Calculated properties

orthorhombic Cu2 S3 Si1 (Cmc2₁), vacant S site (Vac(S)), 8b lattice site, (x, y, z) = (0.16, 0.18, 0.38), growth limit where this defect forms most easily / r2SCAN with HSE06 band edges (remark: further charges may be stable) / formation energy for EF in the middle of the band gap 1.69 eV
As1 Ga1, substitutional Au impurity at the Ga site (Au(Ga)), growth conditions most conducive to defect formation / r2SCAN with HSE06 band edges / formation energy for EF in the middle of the band gap 1.20 eV
K2AgAs3Se6 (P21/c), F on Se's site, site 4e at 0.09 0.22 0.06, in the growth that favours it most / r2SCAN+rVV10 with HSE06 band edges / formation energy for EF in the middle of the band gap 1.48 eV
CaSiO₃-walstromite, substitutional Er impurity at the Ca site (Er(Ca)), 2i site, fractional coordinates 0.24, 0.26, 0.0, growth regime where this defect forms most readily / r2SCAN with HSE06 band edges (remark: further charges may be stable) / formation energy for EF in the middle of the band gap -0.74 eV
orthorhombic La1 Mg2 N4 Nb1 (Pmn2₁), substitutional Ca impurity at the La site (Ca(La)), growth conditions most conducive to defect formation / r2SCAN with HSE06 band edges (remark: further charges may be stable) / formation energy for EF in the middle of the band gap 0.71 eV
orthorhombic O14 P5 Sb1 (Pnma), Li in an interstitial position (Liᵢ), growth conditions most conducive to defect formation / r2SCAN with HSE06 band edges (remark: further charges may be stable) / formation energy for EF in the middle of the band gap 0.43 eV
CuC2N3 (Cmcm), Li on Cu's site, in equilibrium with the phases into which the crystal would decompose / r2SCAN+rVV10 with HSE06 band edges (remark: Its formation energy is below zero at every Fermi level, so either the crystal takes up this defect in bulk, or a competing phase that would limit it isn't listed) / formation energy for EF in the middle of the band gap -0.23 eV
rhombohedral Cd1 Ga1 Sb1 Se1 (R3m), vacant Se site (Vac(Se)), growth conditions most conducive to defect formation / r2SCAN+rVV10 with HSE06 band edges / formation energy for EF in the middle of the band gap 1.38 eV
monoclinic Li1 Mo4 Nd2 O16 Tl1 (C2/c), antisite Nd on the Li sublattice (Nd(Li)), growth conditions most conducive to defect formation / r2SCAN with HSE06 band edges (remark: further charges may be stable) / formation energy for EF in the middle of the band gap -0.28 eV
hexagonal Al1 C1 O1 Sc1 (P6₃mc), antisite C on the O sublattice (C(O)), growth conditions most conducive to defect formation / r2SCAN with HSE06 band edges (remark: further charges may be stable) / formation energy for EF in the middle of the band gap 2.54 eV
orthorhombic ordered Hg₀.₅Cd₀.₅S (Pmn2₁), H in an interstitial position (Hᵢ), growth conditions most conducive to defect formation / r2SCAN+rVV10 with HSE06 band edges / formation energy for EF in the middle of the band gap 0.73 eV
C6H6AgNO3S (P21/c), F on O's site, site 4e at 0.11 0.5 0.76, in equilibrium with the phases into which the crystal would decompose / r2SCAN+rVV10 with HSE06 band edges / formation energy for EF in the middle of the band gap 1.61 eV
triclinic Mg4 N4 Ti1 (P1̄), substitutional Li impurity at the Mg site (Li(Mg)), 2i site, fractional coordinates 0.24, 0.98, 0.09, growth regime where this defect forms most readily / r2SCAN with HSE06 band edges (remark: further charges may be stable) / formation energy for EF in the middle of the band gap 1.04 eV
2H-MoS2 (P63/mmc), Zr on Mo's site, in the growth that favours it most / r2SCAN+rVV10 with HSE06 band edges / formation energy for EF in the middle of the band gap 1.26 eV
guanajuatite (Bi₂Se₃), substitutional O impurity at the Se site (O(Se)), 4c site (0.22, 0.25, 0.3), most favorable growth conditions for this defect / r2SCAN+rVV10 with HSE06 band edges / formation energy for EF in the middle of the band gap 0.68 eV
HgIn4As4Se (R3m), C on As's site, site 3a at 0 0 0.25, in the growth that favours it most / r2SCAN+rVV10 with HSE06 band edges / formation energy for EF in the middle of the band gap 3.27 eV
CaAl2Si2-type BaMg₂As₂ (P3̄m1), vacant Ba site (Vac(Ba)), growth conditions most conducive to defect formation / r2SCAN+rVV10 with HSE06 band edges (remark: further charges may be stable) / formation energy for EF in the middle of the band gap 1.27 eV
InGa2N3 (Cmc21), Ga on In's site, in equilibrium with the phases into which the crystal would decompose / r2SCAN with HSE06 band edges / formation energy for EF in the middle of the band gap 0.23 eV
tetragonal Be1 S4 Zn3 (I4̄2m), substitutional Er impurity at the Zn site (Er(Zn)), Wyckoff 2a (0, 0, 0), at the chemical potential limit that most favors the defect / r2SCAN with HSE06 band edges / formation energy for EF in the middle of the band gap 1.44 eV
monoclinic ordered ZnSiSb₀.₅As₁.₅ (C2), substitutional C impurity at the As site (C(As)), 2b lattice site, (x, y, z) = (0, 0.76, 0.5), growth limit where this defect forms most easily / r2SCAN with HSE06 band edges / formation energy for EF in the middle of the band gap 1.68 eV
orthorhombic Al2 S4 Sr1 (Fddd), vacant Sr site (Vac(Sr)), 8b lattice site, (x, y, z) = (0.12, 0.12, 0.62), growth limit where this defect forms most easily / r2SCAN with HSE06 band edges (remark: further charges may be stable) / formation energy for EF in the middle of the band gap 0.30 eV
tetragonal Cs1 Na1 Te1 (P4/nmm), substitutional F impurity at the Te site (F(Te)), growth conditions most conducive to defect formation / r2SCAN+rVV10 with HSE06 band edges / formation energy for EF in the middle of the band gap 0.42 eV
3R-MoSe₂, substitutional O impurity at the Se site (O(Se)), Wyckoff 3a (0, 0, 0.25), at the chemical potential limit that most favors the defect / r2SCAN+rVV10 with HSE06 band edges / formation energy for EF in the middle of the band gap 0.61 eV
rhombohedral S2 Sn1 (R3̄m), H in an interstitial position (Hᵢ), growth conditions most conducive to defect formation / r2SCAN+rVV10 with HSE06 band edges (remark: further charges may be stable) / formation energy for EF in the middle of the band gap 0.61 eV